Sn2MgSb2 [Cmc21] was studied in r2SCAN+rVV10, where its elastic modulus c44 equals 7.6 GPa, its elastic modulus c55 equals 21.6 GPa and its elastic modulus c66 equals 26.5 GPa.
VMg3K4F12 [Im-3m] was studied in r2SCAN+U, where its elastic modulus c11 equals 156 GPa, its elastic modulus c12 equals 39.0 GPa and its elastic modulus c44 equals 41.1 GPa.
Sb [Pmma] was studied in r2SCAN+rVV10, where its elastic modulus c44 equals 8.7 GPa, its elastic modulus c55 equals 45.4 GPa and its elastic modulus c66 equals 10.7 GPa.
V4W3Cr2 [C2/m] was studied in r²SCAN, where its elastic modulus c46 equals -1.8 GPa.